{"formula": "MgPd5As", "sg": "P4/mmm, No. 123", "xc": "PBEsol+DMFT", "electronic heat capacity coefficient γ [mJ/(mol K²)]": 4.298}
{"formula": "Ca3Co2O7", "sg": "Cmc2_1, No. 36", "xc": "harmonic phonons (r2SCAN, with PBEsol+U's Born charges)", "ratio of the lowest phonon gap's upper edge to its lower (1 if there is no gap) by r2SCAN": 1.02, "zero-point energy by r2SCAN [meV per atom]": 63.6, "vibrational entropy at 298 K by r2SCAN [J/(mol K)]": 223, "harmonic heat capacity at 298 K by r2SCAN [J/(mol K)]": 235, "harmonic heat capacity per volume at 298 K by r2SCAN [MJ/(m³·K)]": 3.02}
{"formula": "BiCuO4", "sg": "Cmmm", "case": "-1% biaxial strain in the (001) plane", "xc": "PBEsol+DMFT", "electronic heat capacity coefficient γ [mJ/(mol K²)]": 9.210}
{"formula": "Co4NiPt", "sg": "Pmmm, No. 47", "xc": "r2SCAN", "energy above hull [meV/atom]": 84, "cohesive energy [eV/atom]": 4.88, "states at Fermi level [per eV per atom]": 0.94, "unenhanced Sommerfeld coefficient [mJ/(mol K²)]": 13.32, "density [g/cm³]": 11.65, "formation energy with spin-orbit coupling [eV/atom]": 0.000}
{"formula": "Ba2MgRh4Sb3", "sg": "P-4m2, No. 115", "xc": "r2SCAN", "energy above hull [meV/atom]": 79, "cohesive energy [eV/atom]": 4.25, "states at Fermi level [per eV per atom]": 0.70, "unenhanced Sommerfeld coefficient [mJ/(mol K²)]": 16.6, "density [g/cm³]": 7.85, "formation energy with spin-orbit coupling [eV/atom]": -0.732}
{"formula": "Dy6CoTe2", "sg": "P-62m, No. 189", "xc": "r2SCAN+rVV10", "states at Fermi level [per eV per atom]": 0.80, "unenhanced Sommerfeld coefficient [mJ/(mol K²)]": 17.01, "density [g/cm³]": 9.23, "net moment without 4f moments [μB per formula unit]": 2.22, "formation energy with spin-orbit coupling [eV/atom]": -0.756}
{"formula": "Y2PtAg", "sg": "Fm-3m", "xc": "r2SCAN", "energy above hull [meV/atom]": 36, "cohesive energy [eV/atom]": 5.01, "states at Fermi level [per eV per atom]": 0.61, "unenhanced Sommerfeld coefficient [mJ/(mol K²)]": 5.76, "density [g/cm³]": 8.99, "formation energy with spin-orbit coupling [eV/atom]": -0.805}
{"formula": "Sn3PdNi12", "sg": "P4/mmm, No. 123", "xc": "PBEsol+DMFT", "electronic heat capacity coefficient γ [mJ/(mol K²)]": 67.01}